{"compound": "NbSi3C2Ge2", "space_group": "Amm2, No. 38", "method": "PET-OMat-S (machine-learned potential)", "remark": "doubtful: it relaxed to a cell whose proportions differ from the given one's by over 8%", "cell volume (Z = 2) [Å³]": 255.6}
{"compound": "NbTi5O12", "space_group": "C2/m, No. 12", "method": "DFT-PBEsol", "cell volume (36 atoms) [Å³]": 381.3}
{"compound": "MgPu2Br6", "space_group": "C2/m", "method": "r²SCAN+rVV10", "cell volume (18 atoms) [Å³]": 548.8}
{"compound": "Al5GaPAs2Sb3", "space_group": "Cm, No. 8", "method": "DFT-PBEsol", "cell volume [Å³]": 610.4, "number of atoms in the cell": 24, "volume per atom [Å³]": 25.43}
{"compound": "CsZnInCl6", "space_group": "P312, No. 149", "method": "DFT-PBEsol", "cell volume (Z = 1) [Å³]": 277.8}
{"compound": "Tl3InF4", "space_group": "Pmn2_1, No. 31", "method": "r²SCAN+rVV10", "cell volume [Å³]": 321.4, "number of formula units Z": 2}
{"compound": "BaAcGaTiO6", "space_group": "F-43m, No. 216", "method": "r²SCANh", "cell volume (Z = 4) [Å³]": 496.4}
{"compound": "Ti2TcPd", "space_group": "Fm-3m, No. 225", "method": "DFT-PBE", "cell volume (16 atoms) [Å³]": 245.0}
{"compound": "KBaSnNbO6", "space_group": "F-43m", "method": "DFT-r2SCAN", "cell volume [Å³]": 538.0, "number of atoms in the cell": 40, "volume per atom [Å³]": 13.45}
{"compound": "HoSe2", "space_group": "P4/nmm", "method": "DFT-r2SCAN", "cell volume [Å³]": 134.9, "number of atoms in the cell": 6, "volume per atom [Å³]": 22.48}
{"compound": "C15 ZrFe2", "space_group": "Fd-3m", "method": "PBE+D3", "cell volume [Å³]": 336.5, "number of atoms in the cell": 24}
{"compound": "BaMg2O3", "space_group": "Immm", "method": "DFT-PBEsol", "cell volume (Z = 2) [Å³]": 157.2}
{"compound": "Mg4ReN5", "space_group": "I4", "method": "DFT-PBEsol", "cell volume (20 atoms) [Å³]": 203.6, "volume per atom [Å³]": 10.18}
{"compound": "Mo5Ge2Si3", "space_group": "P4/mmm, No. 123", "method": "r²SCAN+rVV10", "cell volume [Å³]": 142.7, "number of formula units Z": 1}
{"compound": "ScNiSn", "space_group": "Pnma, No. 62", "method": "DFT-r2SCAN", "cell volume [Å³]": 215.9, "number of formula units Z": 4}
{"compound": "CaFeSn2", "space_group": "Cmcm", "method": "PET-OMat-S (machine-learned potential)", "cell volume [Å³]": 398.1, "number of formula units Z": 4, "volume per atom [Å³]": 24.88}
{"compound": "Li4PdSn", "space_group": "P3m1, No. 156", "method": "DFT-r2SCAN", "cell volume [Å³]": 98.76, "number of formula units Z": 1}
{"compound": "AlSe", "space_group": "R3m, No. 160", "method": "PBEsol+D3(BJ)", "cell volume (hexagonal axes, 12 atoms) [Å³]": 280.5, "volume per atom [Å³]": 23.37}
{"compound": "Sr7Zr(BO3)6", "space_group": "R-3, No. 148", "method": "DFT-r2SCAN", "cell volume (hexagonal axes) [Å³]": 1281, "number of atoms in the cell": 96}
{"compound": "Co5Ni3Ag2", "space_group": "Amm2", "method": "SevenNet-l3i5 (machine-learned potential)", "cell volume (Z = 2) [Å³]": 248.4}
{"compound": "TlAg2AuBr6", "space_group": "P1, No. 1", "method": "r²SCAN+rVV10", "cell volume [Å³]": 303.8, "number of formula units Z": 1}
{"compound": "Na2Ba2Po2O", "space_group": "I4/mmm", "method": "r²SCAN+rVV10", "cell volume (14 atoms) [Å³]": 435.8}
{"compound": "PtCuTe4", "space_group": "P2/m, No. 10", "method": "WC", "cell volume [Å³]": 144.5, "number of formula units Z": 1}
{"compound": "ZrVSiGe", "space_group": "Pmm2, No. 25", "method": "DFT-PBEsol", "cell volume [Å³]": 128.0, "number of formula units Z": 2}